Simulation summary

calcium copper antimonide (CaCuSb) (P4/nmm, tetragonal)
functional: DFT-PBEsol
magnetic moment: 0.00 μB per atom

I4/mmm In(101) on P63/mmc NbSe2(0001)
functional: r2SCAN+rVV10
work of separation: 0.940 J/m²
shortest distance across: 2.80 Å
contact potential: -1.80 eV

strontium calcium platinum silicide (Sr$_{2}$CaPt$_{3}$Si$_{6}$) (C2/m, monoclinic)
functional: DFT (LDA)
volume: 19.3 Å³ per atom

C18H18O4S2 (C2)
functional: r2SCAN+rVV10
electrons per atom (filled shells, C 2p): 2.7
band centre from the valence band top (filled shells, C 2p): -5.32 eV
electrons per atom (filled shells, H 1s): 0.7
band centre from the valence band top (filled shells, H 1s): -5.87 eV
electrons per atom (filled shells, O 2p): 4.4
band centre from the valence band top (filled shells, O 2p): -4.37 eV